Calculated properties

Within hybrid DFT (HSE06), a Pr substitutional on Nb in AsNbO5 (P4/n) (remark: 4f levels left out) is found to have a (-1/-2) charge transition level above the VBM of 1.76 eV and a (-1/-2) charge transition level below the CBM of 3.08 eV.
A Cu interstitial in diamond cubic Si was studied in hybrid DFT (HSE06), where its (+1/0) charge transition level above the VBM equals 1.03 eV and its (+1/0) charge transition level below the CBM equals 0.11 eV. Experimentally, Si (Fd-3m) has a defect level below the conduction band of 0.15 eV (for Cu, donor, interstitial Cu).